Calculations on interstitial H in K5Y2Si4O13F (space group P21/m) with hybrid DFT (HSE06) yield a transition level above valence band (+1/-1) of 4.20 eV and a transition level below conduction band (+1/-1) of 1.97 eV.
Calculations on Cs2NaRhCl6 (space group P-3m1) with hybrid DFT (HSE06) yield a calculated band gap of 3.53 eV.
Calculations on Ga at the Ge position in Cu2ZnGeS2Te2 (space group Fmm2, orthorhombic) (1 out of 4) with SG4 yield a density of states within about 0.4 eV of the Fermi level of 0.182 states/eV per atom.
With DFT (r2SCAN), we obtain for intermetallic Mg$_{10}$ZnIn$_6$ (space group P$\bar{3}$1m, #162) a field gradient Vzz (Zn) of -1.47 ×10²¹ V/m², a field gradient's asymmetry (Zn) of 0.00, a quadrupole coupling size (Zn) of 4.34 MHz, a highest NQR line (Zn) of 1.30 MHz, a field gradient Vzz (In) of 8.01 ×10²¹ V/m² and a field gradient's asymmetry (In) of 0.90.
Calculations on CsSrHoCl$_6$ (cesium strontium holmium chloride) (space group P312, #149) with r2SCAN+rVV10 yield an electron density of states mass of 8.0 m_e, an effective density of conduction states at 300 K of 5.6e+20 per cm³, a distance to the next conduction band of 0.01 eV, a hole mass of 12 m_e, a hole density of states mass of 11 m_e and an effective density of valence states at 300 K of 9.5e+20 per cm³.
Calculations on Pnma CaTiO3(010) on P4/nmm SnO(001) with r2SCAN+rVV10 yield a work of separation of 0.557 J/m², a shortest distance across of 3.09 Å and an interface dipole of 0.979 eV.
With DFT (r2SCAN), we obtain for LaZn2Ga (space group Amm2) an elastic constant (C11) of 120 GPa, an elastic constant (C12) of 55.5 GPa, an elastic constant (C13) of 20.3 GPa, an elastic constant (C22) of 130 GPa, an elastic constant (C23) of 30.4 GPa and an elastic constant (C33) of 151 GPa.
With MACE-MPA-0 (machine-learned potential), we obtain for intermetallic V$_3$Co$_4$Zn (space group R$\bar{3}$m, #166) a lowest optical phonon at the zone centre (negative if imaginary) of 92.84 cm⁻¹.
With r2SCAN+rVV10, we obtain for BaGdAuSe$_2$S (space group Cmcm, #63) a mean Bader charge (Ba) of 1.46 e, a mean Bader charge (Gd) of 1.87 e, a mean Bader charge (Au) of -0.16 e, a mean Bader charge (Se) of -1.06 e and a mean Bader charge (S) of -1.05 e.
Calculations on MnTaNbO$_6$ (manganese tantalum niobium oxide) (space group P2$_1$2$_1$2, #18) with r2SCAN+U yield a bulk over shear modulus of 2.22, a longitudinal sound speed of 6.01 km/s, a transverse sound speed of 3.19 km/s, a mean sound speed of 3.56 km/s, a Debye temperature of 466 K and a minimum lattice thermal conductivity of 1.3 W/(m K).
Calculations on Ba$_2$BN$_2$F (space group Pnma, #62) with DFT (r2SCAN) yield a mean electron effective mass of 0.90 m_e.
With hybrid DFT (HSE06), we obtain for C7H14N4O3 (space group P-1) a calculated band gap of 4.34 eV.
With DFT (r2SCAN), we obtain for Zr6CuZn (space group Pm-3) a unscreened plasma energy of free electrons of 3.82 eV, a lowest plasmon of 16.20 eV, a plasmonic quality −ε1/ε2 at 633 nm of 0.46, a sunlight absorbed by an opaque piece of 32 %, a daylight through a 10 nm film of 20 % and a mean interband ε2 from 800 to 2500 nm of 56.
Calculations on cubic CdS (110)/cubic GaAs (110) with r2SCAN+rVV10 yield a valence offset (film less substrate) of -1.23 eV.
With DFT (PBEsol), we obtain for MgBeGe$_2$P$_3$Sb (space group P1, #1) a volume of 21.3 Å³/atom.
With DFT (r2SCAN), we obtain for the (110) surface of Cu2O (space group Cmcm) (ending in Cu over O) a filled surface states above valence top of 0.19 eV and a tensile surface stress averaged over directions of -1.2 N/m.